[r2SCAN] Zn3MnS4 (#215): average manganese spin moment with its induced spin polarisation included = 5 Bohr magnetons